Calculations on Nb$_{11}$Os in Immm (at 6 GPa) with optPBE-vdW yield an average volume per atom of 17.2 Å3/atom.

Calculations on CaAlSn in Pnma with r²SCAN yield a wavelength of the dip in reflectivity of 560 nm and a dip reflectance of 51 %.

Calculations on Ba2MnSi2O7 in P-421m (at 600 K) with r2SCAN+U yield a κ$_{L}$ along a of 1.6 W/mK, a κ$_{ph}$ ∥ b of 1.6 W/mK and a lattice thermal conductivity along the c axis of 1.2 W/mK.

Calculations on Sr$_{2}$Ir$_{4}$SnGe$_{3}$ in P-4m2 with r²SCAN yield a B$_{0}$ of 132 GPa.

Calculations on CsSrVSe$_{4}$ in P2$_{1}$/m with r2SCAN+rVV10 yield a conduction-band effective mass of 2.10 m₀.

Calculations on cubic tantalum nitride (100) deposited on cesium tellurium bromide (100) with r2SCAN+rVV10 yield a shortest distance across the interface of 2.61 Å and an interface dipole of -0.63 eV.

Calculations on LaLiAuAg in R3m (with the lattice vectors of LaPdAuAg) with HSE03 yield a density of states N(E) averaged over approximately E$_{F}$ ± 0.2 eV of 0.809 states/eV per atom and a mean carrier speed at the Fermi energy of 2.939 10⁵ m/s.

With r²SCAN, we obtain for TaNbMn2 in Fm-3m a Ta 5d orbital occupancy per atom of 4.0, a mean energy of the filled tantalum 5d states measured from the Fermi level of -2.81 eV, a Nb 4d orbital occupancy per atom of 4.3, a mean energy of the filled niobium 4d states measured from the Fermi level of -2.90 eV, a Mn 3d orbital occupancy per atom of 5.9 and a mean energy of the filled manganese 3d states measured from the Fermi level of -1.95 eV.

Calculations on SrRu$_{2}$Ge$_{2}$ in Fddd with r²SCAN yield an optical absorption per unit volume of a small spherical particle in water between 400 and 700 nm of 16 μm²/μm³ and an optical absorption per unit volume of a small spherical particle in water between 700 and 1350 nm of 6.9 μm²/μm³.

With DFT-LDA, we obtain for Cs4Ca2Cl4IBr3 in Amm2 (+0.5% uniaxial strain along [010]) (remark: doubtful) a hole effective mass (harmonic mean over directions) of 1.681 m₀.

With r²SCAN, we obtain for K2Cd2Si2O7 in P-31m an E_above_hull of 0.0 meV per atom, an energy of cohesion of 4.84 eV per atom and a mass per unit volume of 4.62 g/cm3.

Calculations on Y$_{2}$Co$_{3}$ in Cmce with r²SCAN yield a d(log moment)/d(log volume) of 0.95 and a B of 89.9 GPa.

Calculations on the amorphous-SiO$_{2}$/mostly crystalline HfO$_{2}$ interface with an oxide layer of Cs and Gd in a 50:50 ratio with r2SCAN with HSE06's opening (remark: a learned potential made the glass; 4f levels left out) yield a calculated slab band gap of 4.469 eV.

With HSE, we obtain for interfacial carbon impurity on silicon lattice sites, HfSi$_{2}$(010) on Si(001) (sheet concentration of 1.69×10¹⁴ atoms/cm²) (remark: another sort of site lies lower; the contact is strongly strained; a lone dopant may differ; an idealized interface; the same calculation in r2SCAN failed its lab check) an energy on the substitutional site in the interior of Si relative to the main interface site of 0.32 eV, a substitutional impurity energy in the third atomic plane of silicon, referenced to the principal interface site of 0.27 eV, an energy on the substitutional site in the first atomic layer of Si relative to the main interface site of 0.00 eV, an E(interstitial at interface) − E(main interface site) of -0.25 eV and an E$_{rel}$ (Si site, HfSi$_{2}$ interior, main interface site = 0) of 1.34 eV.

Calculations on Sr$_{2}$GdMoO$_{6}$ in P2$_{1}$/c with r2SCAN+U yield a hole band mass in a direction inclined at 6° to [100] of 4.5 m₀, a b-axis hole effective mass of 4.7 m₀ and a m* of holes at 6° from the normal to (001) of 36 m₀.

Calculations on Y2V4Ga3C3 in C2/c with r²SCAN yield an Y 4d PDOS at E$_{F}$ (states/eV/Y atom) of 0.60, a V 3d PDOS at E$_{F}$ (states/eV/V atom) of 1.18, a Ga 4s PDOS at E$_{F}$ (states/eV/Ga atom) of 0.036, a Ga 4p PDOS at E$_{F}$ (states/eV/Ga atom) of 0.18 and a C 2p PDOS at E$_{F}$ (states/eV/C atom) of 0.066.